## monoclinic LiEuMo2O8 in #13
r²SCAN results
average volume of lithium atoms by Bader partitioning: 3.4 Å³
average volume of europium atoms by Bader partitioning: 15.0 Å³
average volume of molybdenum atoms by Bader partitioning: 9.0 Å³
average volume of oxygen atoms by Bader partitioning: 14.1 Å³

## Sc4Mo2Sn3C3 in C2/c
r²SCAN results
electric field gradient Vzz at Mo: 5.06 ×10²¹ V/m²
EFG asymmetry (Mo): 0.59
unsigned quadrupole coupling constant (QCC) of Mo: 2.69 MHz
highest NQR transition frequency for Mo: 0.761 MHz

## trigonal YHfSbO6 in #163, electrons in the conduction band
HSE06+SOC results
thermoelectric power at 300 K and a carrier density of 1e+18 cm⁻³: -423 μV/K
thermoelectric power at 300 K and a carrier density of 1e+19 cm⁻³: -231 μV/K
thermoelectric power at 300 K and a carrier density of 1e+20 cm⁻³: -82 μV/K
thermoelectric power at 300 K and a carrier density of 1e+21 cm⁻³: -72 μV/K

## SrAg2SiS4 in I222, interstitial H
r2SCAN with HSE06 band edges results
ZPL position for electron capture by a center of charge +1: 1.09 eV
structural relaxation energy after a defect of charge +1 captures an electron: 1.45 eV